Computed values

ZrNi2Zn20 [Fd-3m] / DFT-r2SCAN / elastic constant (C11) 174 GPa / elastic constant (C12) 82.1 GPa / elastic constant (C44) 66.1 GPa
V2Pt9Al [P4/mmm] / DFT-r2SCAN / elastic constant (C11) 362 GPa / elastic constant (C12) 200 GPa / elastic constant (C13) 197 GPa / elastic constant (C33) 361 GPa / elastic constant (C44) 122 GPa / elastic constant (C66) 130 GPa
ZnBa2S2F2 [No. 115] / DFT-r2SCAN / elastic constant (C11) 109 GPa / elastic constant (C12) 28.8 GPa / elastic constant (C13) 44.9 GPa / elastic constant (C33) 75.8 GPa / elastic constant (C44) 37.8 GPa / elastic constant (C66) 26.4 GPa
BiFeB2O6 [No. 148] / r²SCAN+U / elastic constant (C11) 315 GPa / elastic constant (C12) 127 GPa / elastic constant (C13) 112 GPa / elastic constant (C33) 175 GPa / elastic constant (C44) 63.9 GPa / elastic constant (C14) 24.8 GPa
GaZr4N2 [No. 63] / DFT-r2SCAN / elastic constant (C11) 282 GPa / elastic constant (C12) 128 GPa / elastic constant (C13) 117 GPa / elastic constant (C22) 271 GPa / elastic constant (C23) 124 GPa / elastic constant (C33) 293 GPa
Bi3Y6Sb2Te [No. 12] / r²SCAN+rVV10 / elastic constant (C11) 147 GPa / elastic constant (C12) 20.1 GPa / elastic constant (C13) 23.9 GPa / elastic constant (C22) 114 GPa / elastic constant (C23) 57.4 GPa / elastic constant (C33) 109 GPa
NiSrPN [No. 129] / DFT-r2SCAN / elastic constant (C11) 199 GPa / elastic constant (C12) 75.3 GPa / elastic constant (C13) 70.2 GPa / elastic constant (C33) 239 GPa / elastic constant (C44) 64.6 GPa / elastic constant (C66) 65.1 GPa
Cu2SrO3 [No. 65] / DFT-r2SCAN / elastic constant (C11) 292 GPa / elastic constant (C12) 144 GPa / elastic constant (C13) 31.8 GPa / elastic constant (C22) 305 GPa / elastic constant (C23) 42.3 GPa / elastic constant (C33) 111 GPa